First-principles data

Calculations on Pt₃RhSc₂Si₄ (P-4m2, #115) with r2SCAN yield a ⟨q_Bader⟩(Sc) of 1.68 e, a ⟨q_Bader⟩(Rh) of -0.88 e, a ⟨q_Bader⟩(Pt) of -2.22 e and a ⟨q_Bader⟩(Si) of 1.05 e.
With HSE06, we obtain for an yttrium-on-cerium substitution in CeO₄Si (I4₁/amd, #141) (remark: further charges may be stable) a trap level Et − Ev (1+/1−) of 0.44 eV and a trap depth Ec − Et (1+/1−) of 2.74 eV.
Calculations on La2MgNi9 (R3m) with r2SCAN yield an E_f of -0.23 eV/atom.
Calculations on Hf₂MoSb (P4/mmm, #123) with r2SCAN yield a small-sphere absorption in water over the 400–700 nm range of 10 μm²/μm³ and a small-sphere absorption in water over the 700–1350 nm range of 4.8 μm²/μm³.
With r2SCAN+U, we obtain for F₄Li₂Ni(001) (Imma, #74) a surface energy of 0.65 J m⁻².
With r2SCAN, we obtain for B₂K₃NaO₆ (P-3m1, #164) an effective mass of conduction electrons within the a–b plane of 6.3 mₑ.
Calculations on PdTi₃Zn₄ (P4/mmm, #123) with r2SCAN yield an E_f of -0.30 eV/atom.
With SOGGA, we obtain for La₂MgY (P4mm, #99) (biaxially strained by +1.6% in the (001) plane, cell otherwise fixed) a lowest Γ-point phonon frequency excluding acoustic modes (imaginary reported as negative) of 67.20 cm^-1.